First-principles data

[DFT (r2SCAN)] rhombohedral Lu6O12Te in R-3: unit-cell volume (hexagonal axes) = 736.3 Å³, number of formula units Z = 3
[DFT (PBE)] monoclinic C2Ge2PbSi3 in Cm: cell volume V (16 atoms) = 302.9 Å³
[MS2] Li2ZrN2 in P-3m1: volume of the unit cell (Z = 1) = 50.08 Å³, volume per atom = 10.02 Å³
[HISS] orthorhombic Al3TaW2 in Cmmm: cell volume (Z = 2) = 185.8 Å³
[DFT (PBEsol)] triclinic As3GePSnZn2 in P1: unit-cell volume = 183.6 Å³, number of formula units Z = 1
[DFT (r2SCAN)] rhombohedral Au2BaSi in R3m: cell volume (hexagonal axes) = 302.1 Å³, number of formula units Z = 3, volume per atom = 25.18 Å³
[SevenNet-l3i5 (machine-learned potential)] tetragonal Cs2I6PbSn in P4/mmm: cell volume V (Z = 1) = 509.7 Å³
[DFT (r2SCAN)] FeGa2Ge in P42nm: unit cell volume (Z = 4) = 248.2 Å³
[DFT (r2SCAN)] LaPdPtIn in P-6m2: volume of the conventional unit cell (Z = 2) = 176.7 Å³, volume per atom = 22.09 Å³
[DFT (r2SCAN)] hexagonal N2SiTi3 in P63/mmc: cell volume (Z = 2) = 135.6 Å³, volume per atom = 11.30 Å³
[hybrid DFT (HSE06)] orthorhombic BrCsI2 in Pmn21: unit cell volume (8 atoms) = 456.6 Å³
[DFT (PBEsol)] trigonal Ca2MgTe3 in P-3m1: volume of the conventional unit cell (6 atoms) = 175.8 Å³
[r2SCAN+rVV10] orthorhombic Cl5Na2Tl in Cmcm: volume of the conventional unit cell (32 atoms) = 917.1 Å³, volume per atom = 28.66 Å³
[DFT (r2SCAN)] Cs3NbO2(O2)2 in C2: volume of the conventional unit cell = 884.8 Å³, number of atoms in the cell = 40
[DFT (PBEsol)] Cu3AgZn in C2/c: cell volume (20 atoms) = 256.9 Å³
[r2SCAN+D3(BJ)] trigonal Mo2Re2S7Se in P3m1: unit-cell volume = 218.1 Å³, number of formula units Z = 1
[r2SCAN+rVV10] Pb3CrO6 in Cmc21: volume of the conventional unit cell (Z = 4) = 674.8 Å³, volume per atom = 16.87 Å³
[DFT (r2SCAN)] triclinic O7Se3Tl2 in P-1: conventional cell volume = 452.9 Å³, number of formula units Z = 2
[r2SCAN+rVV10] triclinic Na8S31Ti8 in P1: unit cell volume (47 atoms) = 982.8 Å³, volume per atom = 20.91 Å³
[DFT (PBEsol)] rhombohedral CrN4Zr3 in R-3m: unit-cell volume (hexagonal axes) = 261.8 Å³, number of formula units Z = 3, volume per atom = 10.91 Å³
[r2SCAN0] monoclinic Hf2Lu2O7 in C2/m: unit cell volume (22 atoms) = 341.4 Å³
[DFT (r2SCAN)] rhombohedral Ag4CrSn3Te8 in R-3m: volume of the conventional unit cell (hexagonal axes, 48 atoms) = 1293 Å³
[DFT (PBE)] orthorhombic H6PbSnZr2 in Amm2: conventional cell volume (20 atoms) = 249.2 Å³
[DFT (PBEsol)] rhombohedral Hg3S3TeZn in R3m: volume of the unit cell (hexagonal axes) = 618.2 Å³, number of formula units Z = 3